First-principles data

## marcasite-type As2Ru, ε_biax = +2% in the (001) plane
PET-MAD-S 1.6 (machine-learned potential) results
energy relative to the unstrained cell: 15.23 meV/atom
mean in-plane stress, positive in tension: 6.890 GPa

## GaHSnSr [No. 156], ε_biax = +1.6% in the (0001) plane
MACE-MPA-0 (machine-learned potential) results
energy relative to the unstrained cell: 3.368 meV/atom
mean in-plane stress, positive in tension: 1.499 GPa